First-principles data

KCl(100) [Fm-3m]/Bi12GeO20(100) [I23] by r2SCAN+rVV10 → work of separation 0.425 J/m², minimum distance across the interface d_min 2.52 Å, interface dipole (ID) -0.541 eV
Pt(111)/zircon-type ZrSiO4(100) interface by r2SCAN+rVV10 (remark: this method failed a lab check: a work of adhesion's change between two substrates) → work of separation 0.910 J/m², W_adh (upper limit 2 × metal surface energy) 0.908 J/m², Young contact angle θ_Y 125 °
MgB2(10-11) [P6/mmm]/CaF2(110) [Fm-3m] by r2SCAN+rVV10 (remark: this method failed a lab check: work of separation) → work of separation 0.60 J/m²
Re(0001) on MoO2(−101) (tugarinovite structure) by r2SCAN+rVV10 → work of separation 2.31 J/m², W_adh (upper limit 2 × metal surface energy) 2.31 J/m², Young contact angle θ_Y 106 °, vertical distance across the interface 1.10 Å